Within SevenNet-l3i5 (machine-learned potential), AlCuHf (P4/nmm) (remark: without LO-TO splitting) is found to have a highest Γ-point phonon frequency of 323 cm-1.
Within DFT (r2SCAN), La2AgAl3 (Fmmm) is found to have an unscreened Drude plasma frequency ħω_p of 2.75 eV, a minimum principal-axis bare plasma energy ħω_p,min of 2.54 eV, an energy of the lowest plasmon mode of 12.41 eV, a −ε1/ε2 at 633 nm of 0.01, a fraction of incident sunlight absorbed by an opaque specimen of 46 % and a visible light transmission (VLT) through a 10 nm film of 29 %.
Al5ScY4 (P4/mmm) was studied in DFT (r2SCAN), where its resistivity × MFP, worst axis equals 33.4 ×10⁻¹⁶ Ω m².
Within r2SCAN+rVV10 with HSE06 band edges, a tetragonal TiAl(110)/monoclinic As2Te3(100) Schottky contact (remark: this method failed a lab check: a barrier's change between two metals on one substrate) is found to have an n-type Schottky barrier of 0.26 eV and a p-type Schottky barrier of 0.41 eV.
Within DFT (PBEsol), Al5PSb4 (R3m) (at 4.5 GPa) (remark: without LO-TO splitting) is found to have a highest Γ-point phonon frequency of 443 cm-1.
Within DFT (r2SCAN), La2Pt4AlGe3 (P-4m2) is found to have a real part of the relative permittivity at 633 nm of -1.4 and an imaginary part of the dielectric constant at a wavelength of 633 nm of 11.
Within DFT (r2SCAN), SbAlBP3 (Imm2) is found to have a calculated density of 3.431 g/cc, a mean distance to the closest neighbouring atom of 2.182 Å, a unit-cell edge length a of 3.230 Å, a lattice parameter b of 3.578 Å, a lattice constant c of 21.15 Å and a mean distance between the antimony site and the 4 closest atoms of 2.884 Å.
SnAgCa3 (Cmcm) was studied in DFT (r2SCAN), where its Fermi-level density of states g(EF) in the presence of SOC equals 0.39 per eV per atom.
Within DFT (r2SCAN), Bi3AgLi2Se6 (C2/m) is found to have a b-axis hole mass mh,b of 0.26 mₑ, an effective mass of holes in the c direction of 0.34 mₑ and a hole effective mass perpendicular to the bc plane of 6.7 mₑ.
AuRu(SO4)2 (P-1) was studied in DFT (r2SCAN), where its stiffness coefficient c44 equals 15.4 GPa, its stiffness coefficient c55 equals 44.1 GPa, its stiffness coefficient c66 equals 52.2 GPa, its stiffness coefficient c14 equals -21.0 GPa, its stiffness coefficient c15 equals 28.9 GPa and its stiffness coefficient c16 equals -26.2 GPa.
Fe2PtCu8 (C2/m) was studied in DFT (r2SCAN), where its cell volume per atom equals 12.0 Å3/atom.
NiTh2C2 (I4/mmm) was studied in phonons alone in r2SCAN, at 300 K, where its electron mean free path λ at room temperature (r2SCAN) equals 15.9 nm.